DFT results

bismuth gold chloride BiAuCl$_{6}$ in P$\bar{1}$, no. 2 by r²SCAN+rVV10 shifted to the HSE06 gap => refractive index n for 589 nm light polarised normal to (001) 2.00, principal refractive index at 589 nm (3° from a) 2.37, RI at 589 nm (vibration direction 22° from b) 2.47